DFT results

Compound & Space group & Method & Result \\
\hline
orthorhombic LiSrSb & #62 & HSE06 with spin–orbit coupling & undoped Seebeck coefficient (a, 600 K) 540 μV/K; undoped Seebeck coefficient (a, 900 K) 334 μV/K; undoped Seebeck coefficient (b, 600 K) -449 μV/K; undoped Seebeck coefficient (b, 900 K) -281 μV/K; undoped Seebeck coefficient (c, 600 K) 344 μV/K; undoped Seebeck coefficient (c, 900 K) 152 μV/K \\
trigonal Pt2CuZn3 & #164 & r²SCAN & mean Bader basin volume (Pt) 19.1 Å³; mean Bader basin volume (Cu) 12.0 Å³; mean Bader basin volume (Zn) 10.6 Å³ \\